Calculated properties

r2SCAN meta-GGA gives orthorhombic TiCoB₄ (#55) a formation energy of -0.5 eV per atom.
r²SCAN+rVV10 predicts that triclinic C₁₂H₁₄N₂O₅ (#2) has a formation energy of -0.4 eV per atom.
SevenNet-l3i5 (machine-learned potential) predicts that cubic Pt₄Se₃S (#221) has a θD^el of 212.6 K.
r²SCAN+rVV10 predicts that the (011) face of orthorhombic NaAlS₂ (#61) has a surface energy of 0.7 J/m².
HSE06 hybrid DFT gives orthorhombic Ba₄Sb₂SiSe₁₁ (#36) a calculated band-gap energy of 1.7 eV. In the lab, Ba4Sb2SiSe11 (Cmc21) shows a band gap of 1.43 eV (orthorhombic).
PBEsol+DMFT predicts that tetragonal Ti₂Cu₃ (#129) (+3.38% shear strain between [100] and [001]) has a calculated band-gap energy of 0.0 eV.
HSE06+D3 predicts that triclinic C₁₀H₁₀Cl₂CdN₆O₂ (#2) has a maximum first-shell H–neighbour separation r_max of 1.083 angstrom.
DFT-LDA predicts that monoclinic MoSeTe (#8) (-1.5% biaxial strain in the (100) plane, other dimensions held) (remark: doubtful) has an average electron effective mass of 0.47 m₀.